| Compound | Space group | System | Functional | Result |
|---|---|---|---|---|
| Li₃Mo₂Al₅ | P4/mmm, no. 123 | - | PBE | formation enthalpy -0.10 eV/atom |
| GdMg₇ | R3̄m, no. 166 | - | PBE | formation enthalpy -0.02 eV/atom |
| Li₂MoF₄ | C2/m, no. 12 | - | r²SCAN+U | mass density 3.05 g/cm^3; energy above the lowest-energy combination of other phases 229 meV atom⁻¹ |
| ScMoF₆ | R3̄, no. 148 | - | r²SCAN+U | cell volume per atom 14.9 Å^3/atom |
| Ra₂SiO₄ | P3̄m1, no. 164 | - | r2SCAN | mass density 7.04 g/cm^3; energy above the lowest-energy combination of other phases 95 meV atom⁻¹; cohesive energy per atom 5.78 eV/atom |
| CoCl | P63/mmc | double counting: following, kelvin: 600 | PBEsol+DMFT at 600 K, paramagnetic | DMFT bandgap Eg in the PM phase 2.3 eV; largest long-lived local moment along one axis in paramagnetic DMFT 1.9 μ_B; largest DMFT instantaneous local moment m_inst along the spin quantisation axis 1.97 μ_B |
| CsVCl₆ | C2/c, no. 15 | - | PBE | cell volume per atom 31.4 Å^3/atom |
| K4ZnO3 | Cc | - | r2SCAN | total magnetic moment per atom 0.00 μB per atom |
| L10 NiZn | - | - | PBEsol | wavenumber of the lowest-lying optical phonon at the Brillouin zone centre (negative if imaginary) 224.6 cm-1; ab-plane electron-phonon resistivity at 300 K 4.908 μΩ-cm; e-ph resistivity at 300 K (I ∥ c) 2.485 μΩ-cm; dimensionless electron–phonon coupling λel-ph 0.122; electron mean free path (EMFP) at 300 K 27.50 nm |
| layered LiRhO₂ | - | - | PBE | computed bandgap 1.26 eV |
| potassium tetrafluoromanganate(III) | Fdd2, no. 43 | - | r2SCAN | mass density 3.30 g/cm^3; cohesive energy per atom 4.21 eV/atom |
| SbAsOSe₂ | P2₁/c, no. 14 | - | r²SCAN+D4 | electron effective mass for density of states calculations 1.71 m_0; closest approach in energy of the next band to the lowest conduction band in the vicinity of the CBM 0.00 eV; electron effective mass in the lightest direction 0.17 m_0; effective electron mass mn* in the direction of largest mass 22.29 m_0; energy of the next band above the CBM at the same k-point, relative to the CBM 0.04 eV; hole density-of-states effective mass 2.20 m_0 |
| bismuth telluride iodide | F4̄3m, no. 216 | - | r²SCAN+rVV10 | static dielectric constant 21.2 |
| bcc niobium metal | - | +0.75% biaxial strain parallel to (001) | MACE-MPA-0 (machine-learned potential) | total energy per atom referenced to zero strain 1.446 meV atom⁻¹; avg. in-plane stress (+ = tension) 1.671 GPa |
| O3-NaScO₂ | R3̄m, no. 166 | - | r2SCAN | computed smallest valence-to-conduction band separation at the same k-point 5.25 eV |
| NaH₂Cl | P6₃/mmc, no. 194 | - | r2SCAN | formation enthalpy -0.98 eV/atom |